* BaIrGa2 (R-3m): PET-OMat-S (machine-learned potential) (remark: without LO-TO splitting) maximum zone-center phonon frequency (no LO-TO splitting) 192 1/cm
* AgV2(P2O7)2 (P-1): r2SCAN+U modulus of elasticity in shear 40.9 GPa, E-modulus 105 GPa, Poisson's ratio 0.28, mass per unit volume 3.61 g/cm³, K 71.2 GPa, universal anisotropy 2.7
* orpiment (As2S3): r2SCAN+rVV10 m* of holes at 3° from the c-axis 0.55 m_0, effective mass of holes in the b direction 1.6 m_0, m_h at 3° to the (100) plane normal 6.0 m_0
* CsNa2AsSe4 (I-42m): DFT (r2SCAN) bulk modulus 20 GPa